DFT results

r2SCAN gives moncheite (PtTe₂) a volume of the conventional unit cell (Z = 1) of 77.71 Å³ and a volume per atom of 25.90 Å³.